Compound	Symmetry	Functional	Unit cell volume (6 atoms) [Å³]
CaNb2Ru3	P4/mmm, no. 123	r²SCAN	103.4